[r²SCAN+rVV10] Pt2Ba2I (space group P63/mmc) (remark: the magnetic order is undecided): magnetic moment per formula unit = 0.22 μB
[r²SCAN+rVV10] HfRb2Se3 (space group Cmcm): magnetic moment per formula unit = 0.00 μB
[HSE06] ThCu2Cs2S4 (space group Pbam): magnetic moment per formula unit = 0.00 μB
[r2SCAN] VFeCuO5 (space group C2/c): magnetic moment per formula unit = 0.00 μB
[PBEsol] Ba2RuHgO6 (space group Fm-3m) (remark: another spin order may be lower): magnetic moment per formula unit = 2.0 μB
[r2SCAN] Y3NiAl5 (space group P-62m): magnetic moment per formula unit = 0.00 μB
[r2SCAN] ZnNaPO4 (space group C2): magnetic moment per formula unit = 0.00 μB
[r2SCAN] Co7Ge2 (space group P21/m): magnetic moment per formula unit = 11.11 μB
[r2SCAN] AlWSbO6 (space group P3): magnetic moment per formula unit = 0.00 μB
[BEEF-vdW] Sn2Co3Ti2 (space group R3m) (remark: other calculations of this phase find no net moment): magnetic moment per formula unit = 1.00 μB
[r2SCAN] YRb3F7 (space group Cm): magnetic moment per formula unit = 1.00 μB
[r2SCAN] Cr4ZnAgSe8 (space group F-43m): magnetic moment per formula unit = 11.21 μB
[HSE06+D3] rock-salt EuTe (space group Fm-3m): magnetic moment per formula unit = 7.0 μB
[r2SCAN] ScCuTlF6 (space group C2): magnetic moment per formula unit = 1.00 μB
[HSE06] AlAsO3 (space group Pnma): magnetic moment per formula unit = 0.00 μB
[PBEsol] IrBaLiH6 (space group P3m1): magnetic moment per formula unit = 0.00 μB